DFT results

| formula | space group | method | result |
|---|---|---|---|
| LaH2Br | R-3m | PET-MAD-S 1.6+D3(BJ) (machine-learned potential) | volume 18.5 Å³/atom |
| CdCu2BaF8 | I422, #97 | HSE06 | calculated band gap 5.42 eV |
| PaCs3Te8 | I-42m, #121 | r2SCAN+rVV10 | density of states effective mass for electrons 14 m0; N_c at 300 K 1.3e+21 cm^-3; energy separation between the two lowest conduction bands 0.00 eV; hole effective mass 1.1 m0; m*_DOS,h 1.6 m0; N_v at 300 K 5.1e+19 cm^-3 |
| MoUSi (112) | Pnma, #62 | RPBE | DFT-RPBE adsorption energy E_ads of H -0.82 eV |